* LaCoC$_2$ (lanthanum cobalt carbide) (space group Cc), p-type carriers: r2SCAN+SOC (remark: The undoped crystal's own electrons and holes change the coefficient by 10 μV/K or more up to 10²⁰ per cm³ at 300 K, up to 10²¹ at 600 K and up to 10²¹ at 900 K, and the second set's often at heavier doping and lower temperature too. Those values, of which some even have their sign reversed, hang on the gap, and on giving electrons and holes the same relaxation time. r2SCAN usually makes a gap too narrow. HSE06 gives these bands a gap of 0.31 eV) Seebeck coefficient S at T = 300 K and doping concentration 1e+18 cm⁻³ -9 uV/K, Seebeck coefficient S at T = 300 K and doping concentration 1e+19 cm⁻³ 2 uV/K, Seebeck coefficient S at T = 300 K and doping concentration 1e+20 cm⁻³ 85 uV/K, Seebeck coefficient S at T = 300 K and doping concentration 1e+21 cm⁻³ 64 uV/K